Simulation summary

MACE-MPA-0 (machine-learned potential) run on Hf8C4N3 [C2/m], neutral N antisite on the C site (N_C) (site 2 of 3), 30-site supercell, all Δμ = 0 relative to the elemental phases finished: defect formation energy = -1.6 eV
PET-OMAD-S (machine-learned potential) run on MgHg4SSe4 [R3m] finished: lowest optical phonon at the zone centre (negative if imaginary) = 15.69 cm⁻¹
r²SCAN+U+rVV10 run on Tl2AgCrI6 [R3] finished: magnetisation = 0.098 T
r2SCAN run on Ti5S2 [C2/c] finished: states at the Fermi level = 0.78 per eV per atom
r²SCAN with HSE06 band edges run on BaWO4 [P21/c], N on O's site, site 4e at 0.22 0.73 0.55 finished: transition level above valence band (+3/+2) = 0.81 eV, transition level below conduction band (+3/+2) = 4.33 eV, transition level above valence band (+2/+1) = 1.76 eV, transition level below conduction band (+2/+1) = 3.38 eV, transition level above valence band (+1/0) = 2.10 eV, transition level below conduction band (+1/0) = 3.03 eV
r2SCAN run on MgZrAuZn [F-43m] finished: electrons per atom (filled shells, Zr 4d) = 3.7, band centre from the Fermi level (filled shells, Zr 4d) = -2.54 eV, electrons per atom (filled shells, Au 5d) = 9.6, band centre from the Fermi level (filled shells, Au 5d) = -5.60 eV, electrons per atom (filled shells, Zn 3d) = 10, band centre from the Fermi level (filled shells, Zn 3d) = -7.79 eV
r2SCAN run on In3O4F [Cc] finished: energy of formation = -1.9 eV per atom
r2SCAN run on MgPd2Pb [Fm-3m] finished: volume = 18 Å³ per atom
r²SCAN+rVV10 run on RaAs3 [C2/m] finished: interband onset = 0.62 eV, sunlight absorbed by an opaque piece = 64 %, daylight through a 10 nm film = 37 %, width of hyperbolic range = 0.00 eV, mean interband ε2 from 800 to 2500 nm = 2.9
r²SCAN + SOC run on Pb2(CO3)Br2 [P4/mbm] finished: valence spin splitting = 0.00 meV, valence spin splitting coefficient α = 0.00 eV Å, conduction spin splitting = 0.00 meV, conduction spin splitting coefficient α = 0.00 eV Å
r2SCAN run on Sr4NF5 [Immm] finished: static permittivity = 10
r2SCAN run on MnIr3 [Pm-3m] finished: energy of formation = -0.2 eV per atom
r2SCAN run on CePt [Cmcm] finished: calculated band gap = 0.0 eV [measured: band gap = 0 eV (CrB type, a metal, no gap)]
r2SCAN run on La3RhZn [C2/m] finished: energy of formation = -0.5 eV per atom
LDA run on Mg2MoInO6 [R3], -1% (0001) biaxial strain finished: net moment = 0.1 μB per atom
HSE06 run on 4H-SiC [P63mc], F on C's site next to P on C's site finished: net spin moment (charge +2) = 0 μB, net spin moment (charge +1) = 1 μB, net spin moment (charge 0) = 0 μB
r2SCAN run on CrMnNi2 [I4/mmm] finished: bulk modulus = 159 GPa
PBE0 run on HfO2 [Pnma] finished: static permittivity = 15 [measured: HfO2 (phase not stated): static permittivity = 25 (gate dielectric)]
r²SCAN+rVV10 run on Gd4CoCl5 [C2/m] finished: volume = 27 Å³ per atom
r²SCAN+rVV10 run on schmitterite (UTeO5) [Pbcm] finished: hole mass (along c) = 1.6 m_e, hole mass (along b) = 4.9 m_e, hole mass (along a) = 5.9 m_e
HSE06 run on Co5Se8 (001) surface [F-43m], 4.8 Å slab finished: work function = 5.3 eV
r2SCAN run on Mg2ZnF6 [Pnnm] finished: vibrational free energy (50 K) = 56 meV/atom, vibrational free energy (100 K) = 55 meV/atom, vibrational free energy (200 K) = 46 meV/atom, vibrational free energy (298 K) = 28 meV/atom, vibrational free energy (600 K) = -63 meV/atom, vibrational free energy (1000 K) = -242 meV/atom
RPBE run on Zr2Co3Ga [P63/mmc], (10-12) surface (remark: on (10−12), next to Co and Zr) finished: energy of N2's fragments side by side in RPBE = -1.65 eV
r2SCAN run on Sr2RhPt3In4 [P-4m2] finished: interband ε2 (0.5 eV) = 93, interband ε2 (0.75 eV) = 70, interband ε2 (1 eV) = 38, interband ε2 (1.25 eV) = 27, interband ε2 (1.5 eV) = 20, interband ε2 (2 eV) = 14